First-principles data

We ran DFT (r2SCAN) on Sr2PdSn3 [Cm] and found that its formation enthalpy is -0.68 eV atom⁻¹.